We ran r²SCAN+rVV10 on K3BP2 (P21/c) and found that its unit cell volume is 712.6 Å³ and its number of formula units Z is 4.
When TlLaMgWO6 (P21/m) is calculated with hybrid DFT (HSE06), the unit cell volume is 257.2 Å³ and the number of formula units Z is 2.
When cerium tetraboride (CeB4) (#127) is calculated with DFT (PBE), the unit cell volume is 209.8 Å³, the number of atoms in the cell is 20 and the volume per atom is 10.49 Å³.
We ran DFT (PBEsol) on Nb1 V2 W9 (#71) and found that its volume of the conventional unit cell (Z = 2) is 368.5 Å³.
When B2 C2 Ca1 (#140) is calculated with hybrid DFT (HSE06), the cell volume is 211.2 Å³ and the number of formula units Z is 4.
When Si1 Sn1 (#25) is calculated with DFT (r2SCAN), the cell volume is 214.9 Å³ and the number of formula units Z is 4.
We ran DFT (PBEsol) on Co8 Cr3 Fe1 (#8) and found that its unit cell volume (Z = 2) is 242.7 Å³.
We ran BKS (force field) on alpha-cristobalite silicon dioxide (#92) and found that its volume of the conventional unit cell (12 atoms) is 158.1 Å³ and its volume per atom is 13.18 Å³.